DFT results

Crystal; Symmetry; Method; Calculated TB-mBJ direct–fundamental bandgap difference ΔE_g [eV]
Cu2SnS3; Cc; mBJ; 0.00
CaSnI₄; Pmma; mBJ; 0.08
chalcopyrite AgAlTe₂; -; mBJ; 0.00
chalcopyrite AgFeSe2; I-42d; mBJ; 0.07
Tl₂SeO₃; P321; mBJ; 0.19
ScAlCO; P6₃mc; mBJ; 1.07
La3Au3Bi4; I-43d; mBJ; 0.00